crystal & symmetry & method & M$_{tot}$ per f.u. [μB] \\
\hline
tetragonal potassium metathioborate (KBS$_{2}$) & I$\bar{4}$2d & HSEsol & 0.00 \\